Simulation summary

With r2SCAN+U and HSE06, we obtain for monoclinic cobalt dititanate (CoTi2O5) [C2/c] an ε_∞ of 5.29, an ionic contribution to the dielectric constant of 23.7, a real part of the refractive index of 2.30, a birefringence δ of 0.091, a normal-incidence reflectivity from ε_∞ of 0.155 and an α_el of 12.0 Å³ per formula unit. With r2SCAN+rVV10, we obtain for rhombohedral K2BiInI6 [R3] an atomic volume of 46 Å3/atom.